First-principles data

MgNiO3 (R-3) | r²SCAN+U | ε∞: 6.97 | ionic permittivity: 4.06 | refractive index: 2.64 | n_max − n_min: 0.399 | electronic zero-frequency reflectivity R(0): 0.203 | optical polarizability: 7.38 Å³ per formula unit
BaHfAs2O8 (C2/m), with the lattice vectors of BaHfP2O8 | G0W0+BSE | electron–hole binding energy of the lowest direct excitonic state: 1.389 eV | optical gap (lowest bright exciton): 5.852 eV | refractive index at λ = 589 nm from the Bethe–Salpeter equation: 1.777
YPtAg2 (I4/mmm), neutral V_{Ag} center, 36-atom supercell | MS1 | mean density of states in a window of roughly ±0.4 eV centred on EF: 0.305 states/eV per atom
LaNiAl3 (I4mm) | DFT-r2SCAN | unscreened plasma frequency: 4.50 eV | rms Fermi velocity ⟨v_F²⟩^(1/2): 5.36 ×10⁵ m/s | product of electrical resistivity ρ and carrier mean free path λ: 13.4 ×10⁻¹⁶ Ω m² | lowest free-carrier plasma energy: 4.24 eV | ωp,max: 4.63 eV | resistivity scaling figure of merit ρλ for the best axis: 13.0 ×10⁻¹⁶ Ω m²
PtSn4 (Ccce) | r²SCAN+rVV10 | K0: 76 GPa
Pb3Ge10Te10S3 (R3) | r²SCAN+rVV10 | shear modulus G: 21 GPa | modulus of elasticity: 52 GPa
monazite-type bismuth orthophosphate (P21/c), S_{O} center, lattice site 4e (0.18, 0.51, 0.24), growth environment where the defect forms most readily | r²SCAN with HSE06 band edges (remark: further charges may be stable) | formation energy ΔEf with the Fermi level at the center of the bandgap: 1.42 eV
Cs2TeF7 (C2/c) | DFT-r2SCAN | formation energy relative to the convex hull: 42 meV/atom | cohesive energy per atom: 3.49 eV atom⁻¹ | ρ: 4.56 g/cc | SOC-corrected formation energy: -2.505 eV atom⁻¹
NaAg3ZrSe4 (P-43m) | DFT-r2SCAN | static dielectric constant κ: 6.9
cubic ZnS (110) deposited on orthorhombic Rb2PtS2 (001) | r²SCAN+rVV10 | ideal work of separation: 0.239 J m⁻² | shortest distance across the interface: 3.35 Å | interfacial dipole: 1.31 eV
Mg2ZnRuO6 (R3) | DFT-r2SCAN | second-order elastic constant C15: 2.1 GPa
NbRuTe4 (Pmn21) | r²SCAN+rVV10 | DOS(EF): 0.47 per eV per atom
Ba2PdScO6 (Fm-3m) | DFT-r2SCAN | K0: 150 GPa
Rb2PdPtO4 (P1) | DFT-r2SCAN | average volume per atom: 21.5 Å³/atom
LaSnSe (P4/nmm) | r²SCAN+rVV10 | unscreened plasma frequency: 4.83 eV | rms Fermi velocity ⟨v_F²⟩^(1/2): 7.39 ×10⁵ m/s | product of electrical resistivity ρ and carrier mean free path λ: 19.3 ×10⁻¹⁶ Ω m² | lowest free-carrier plasma energy: 1.28 eV | ωp,max: 5.85 eV | resistivity scaling figure of merit ρλ for the best axis: 13.6 ×10⁻¹⁶ Ω m²
Zr21S8 (I4/m) | DFT-r2SCAN | average atomic basin volume of zirconium from Bader analysis: 19.4 Å3 | average atomic basin volume of sulfur from Bader analysis: 20.9 Å3
amorphous silicon phosphorus aluminum oxide (P/(Si+P+Al) = 0.07, Al/(Si+P+Al) = 0.05) | r²SCAN+rVV10 (remark: a learned potential made the glass) | mass density: 2.278 g/cc | modulus of elasticity: 69.709 GPa | mean cationic coordination number ⟨CN⟩: 4.015 | average bond distance: 1.621 Å | formation energy: -2.916 eV atom⁻¹
ordered BaPt3Sn0.5Si0.5 (C2/m) | DFT-r2SCAN | interband part of Im ε(ω) at a photon energy of 0.5 eV: 46 | interband part of Im ε(ω) at a photon energy of 0.75 eV: 39 | interband part of Im ε(ω) at a photon energy of 1 eV: 26 | interband part of Im ε(ω) at a photon energy of 1.25 eV: 20 | interband part of Im ε(ω) at a photon energy of 1.5 eV: 21 | interband part of Im ε(ω) at a photon energy of 2 eV: 21
CuTlSeS (P-4) | SCAN | mean density of states in a window of roughly ±0.4 eV centred on EF: 0.171 states/eV per atom
Na2CuSe2 (Cmc21) | DFT-r2SCAN | worst-axis ρ0λ: 82.1 ×10⁻¹⁶ Ω m²
SrSi7N10 (Pc), H_{i} center | r²SCAN with HSE06 band edges | (1+/1−) defect level above the top of the valence band: 3.10 eV | (1+/1−) defect level below the bottom of the conduction band: 2.22 eV
lead copper vanadate hydroxide (PbCuVO4(OH)) (Pnma) | DFT-r2SCAN | second-order elastic constant C11: 100 GPa | second-order elastic constant C12: 56.6 GPa | second-order elastic constant C13: 50.5 GPa | second-order elastic constant C22: 120 GPa | second-order elastic constant C23: 63.7 GPa | second-order elastic constant C33: 194 GPa
cubic Mo3Ga (110) deposited on chalcopyrite AgGaTe2 (110) | r²SCAN+rVV10 | shortest distance across the interface: 2.58 Å | interfacial dipole: -0.65 eV
FeAu3O6 (C2/m) | r²SCAN+U | minimum gold–oxygen bond distance d_min: 1.98 Å | minimum iron–oxygen bond distance d_min: 1.99 Å